First-principles data

According to DFT (HSE06), CrFeF6 [#148] (start: HSE06) has an energy gap E_g of the HSE06 starting point for one-shot GW of 3.88 eV.
At the DFT (HSE06) level, CrInO3 [#161] (start: HSE06) shows an energy gap E_g of the HSE06 starting point for one-shot GW of 3.45 eV.